DFT results

CaTe3O8 [C2/c] was studied in r2SCAN, where its volume of the unit cell equals 647.0 Å³ and its number of formula units Z equals 4.
CsCl-type IrAl was studied in r2SCAN, where its volume of the unit cell (Z = 1) equals 26.76 Å³.
rhombohedral NaInPo2 [R-3m, rhombohedral] was studied in r2SCAN, where its volume of the unit cell (hexagonal axes, 12 atoms) equals 397.2 Å³.
Within r2SCAN, famatinite Cu3SbS4 is found to have a volume of the unit cell (Z = 2) of 309.8 Å³ and a volume per atom of 19.36 Å³.
Within r2SCAN, orthorhombic Hg3STe2 [Cmc2_1, orthorhombic] is found to have a volume of the unit cell (Z = 4) of 769.3 Å³ and a volume per atom of 32.05 Å³.
Within LDA, monoclinic MgAgInSeS2 [Cm, monoclinic] is found to have a volume of the unit cell (12 atoms) of 289.0 Å³.
Within r2SCAN+SOC, Ag13In2 [P-1] is found to have a volume of the unit cell (Z = 1) of 267.7 Å³.
Within MACE-MPA-0 (machine-learned potential), ZrTiSi2 [P21/m] is found to have a volume of the unit cell of 130.6 Å³ and a number of formula units Z of 2.
tetragonal In4SbAs3 [I-42m, tetragonal] was studied in PET-MAD-S 1.6 (machine-learned potential), where its volume of the unit cell equals 382.8 Å³, its number of formula units Z equals 2 and its volume per atom equals 23.92 Å³.
tetragonal Zr4TiAg [P4/mmm, tetragonal] was studied in PBEsol, where its volume of the unit cell equals 121.9 Å³ and its number of formula units Z equals 1.
Within EAM (force field), tetragonal Pd7Al [I4/mmm, tetragonal] is found to have a volume of the unit cell (16 atoms) of 239.0 Å³.
Within MACE-MPA-0 (machine-learned potential), tetragonal Sc2ZrNbGe2 [P-4m2, tetragonal] is found to have a volume of the unit cell of 118.9 Å³, a number of atoms in the cell of 6 and a volume per atom of 19.82 Å³.
Within HSEsol, TaNb2Au6Pb3 [Cmmm] is found to have a volume of the unit cell (Z = 2) of 471.2 Å³ and a volume per atom of 19.63 Å³.
O'3-NaNiO2 was studied in MACE-MPA-0 (machine-learned potential), where its volume of the unit cell equals 82.24 Å³ and its number of formula units Z equals 2.
monoclinic Rb2TcCl2F4 [C2/m, monoclinic] was studied in r2SCAN, where its volume of the unit cell equals 380.9 Å³ and its number of formula units Z equals 2.
Within PET-OMAD-S (machine-learned potential), tetragonal RuCuAl4 [P4/nbm, tetragonal] is found to have a volume of the unit cell (12 atoms) of 181.1 Å³.